| crystal | symmetry | system | observed | method | remark | result |
|---|---|---|---|---|---|---|
| Bi₂O₆SnZr | R3, #146 | - | - | DFT-HSE06 | doubtful: the cell's symmetry or starting geometry may have kept it from a lower structure | average distance from each atom to its closest neighbor 2.178 angstrom; minimum distance from Sn to its nearest neighbors 2.436 angstrom; distance from Sn to its farthest first-shell neighbor 2.473 angstrom |
| N₈Si₅Sn | F4̄3m, #216 | - | - | rev-vdW-DF2 | - | CBM effective mass 0.47 mₑ |
| amorphous Zn75Sn16Ge9 oxide | - | - | - | r²SCAN+rVV10 | a learned potential made the glass; this method failed its lab check; its conductivities tend to be low | thermal conductivity at 600 K from Allen-Feldman theory 0.856 W m⁻¹ K⁻¹ |
| O₇Si₂SrZr | P2₁/c, #14 | - | - | r²SCAN+rVV10 | - | calculated density 3.95 g/cc; E_compound − E_competing phases 16 meV/atom; cohesive energy Ec 6.80 eV atom⁻¹ |
| B₃O₉Rb₃Y₂ | Pna2₁, #33 | - | - | DFT-r2SCAN | - | dNN(B–O) 1.35 angstrom; dNN(Y–O) 2.18 angstrom; dNN(Rb–O) 2.72 angstrom |
| cubic Bi₄Si₃O₁₂(110) covered by fcc Au(110) | - | - | - | r²SCAN+rVV10 | - | closest atomic contact across the interface 2.23 angstrom; interface dipole potential 0.446 eV |
| Ag₂AlBSe₄ | I4̄, #82 | holes | - | r²SCAN+SOC | - | largest ratio of power factor to scattering time at room temperature 26 ×10¹⁰ W/(m K² s); largest ratio of power factor to scattering time at 600 K 51 ×10¹⁰ W/(m K² s); largest ratio of power factor to scattering time at 900 K 61 ×10¹⁰ W/(m K² s) |
| Ba₃Cu₂O₉Pu | C2/m, #12 | - | - | r²SCAN+U | - | largest sphere-integrated spin magnetic moment 1.26 μ_B |
| H₂O₂PRb | Pnma, #62 | point defect Hᵢ | - | DFT-HSE06 | - | transition level ε(−/+) measured from the VBM 4.43 eV; transition level ε(−/+) measured down from the CBM 2.35 eV |
| LiPd6Pt | Fm-3m | - | - | DFT-r2SCAN | - | real part ε1 of the complex permittivity for 633 nm light -16; imaginary part of the dielectric function at 633 nm 12 |
| pyrochlore La₂Sn₂O₇(100) covered by stannite Ag₂ZnSnS₄(001) | - | - | - | r²SCAN+rVV10 | - | closest atomic contact across the interface 2.23 angstrom |
| Br₆CuK₂Mn | I4/m, #87 | - | - | r²SCAN+U+rVV10 | - | Br 4p orbital occupancy per atom 5.6; occupied Br 4p band centre relative to the VBM -2.36 eV |
| CuPt-ordered Ga2AsP | R3m | - | GaP0.5As0.5 (alloy, F-43m): band gap 2.05 eV | DFT-HSE06 | - | theoretical electronic band gap 1.92 eV |
| Fm-3m VN(100) on Cmcm ZrSi2(010) | - | - | - | r²SCAN+rVV10 | - | interfacial work of separation 2.40 J m-2; closest atomic contact across the interface 2.17 angstrom |
| SSeTa | Pm, #6 | - | SSeTa (1T, P-3m1): band gap 0 eV (a metal, no gap) | BEEF-vdW | - | theoretical electronic band gap 0.00 eV |
| CaO₆Sn₂Sr | Pmc2₁, #26 | at 600 K | - | DFT-r2SCAN | - | lattice thermal conductivity along the a axis 2.7 W m⁻¹ K⁻¹; b-direction phonon thermal conductivity kph 2.7 W m⁻¹ K⁻¹; LTC along the c-axis 2.7 W m⁻¹ K⁻¹ |
| MgZr₂ | C2/m, #12 | - | - | DFT-r2SCAN | - | N(E) within ~0.4 eV of EF 0.743 states/eV per atom |
| AlGaIn₂Se₄ | P1, #1 | - | - | TM | - | hole effective mass (harmonic mean over directions) 0.307 mₑ |
| Pd14AuZn | Amm2 | - | - | DFT-r2SCAN | - | magnetic moment per atom 0.26 μ_B/atom |
| VO2F | Cc | - | - | GW (G0W0 from r²SCAN) | - | theoretical direct band gap 3.25 eV; Z_VBM 0.70; Z(CBM) 0.71 |
| tetragonal Ba₂ZrO₄(001) covered by cubic HfO₂(111) | - | - | - | r²SCAN+rVV10 | - | interfacial work of separation 0.995 J m-2; closest atomic contact across the interface 1.98 angstrom; interface dipole potential 2.65 eV |
| Bi₆CdPb₂Te₂₄Y₇ | R3m, #160 | (0001) slab | - | RPBE | - | *CO adsorption energy ΔE from RPBE -0.02 eV |
| AgCl₈Na₂U | P2/m, #10 | - | - | r²SCAN+U | - | dNN(Ag–Cl) 2.41 angstrom; dNN(U–Cl) 2.53 angstrom; dNN(Na–Cl) 2.68 angstrom |
| Ca3Rh4Sn2 | C2/m | - | - | DFT-r2SCAN | - | N(EF) including spin-orbit coupling 0.62 per eV per atom |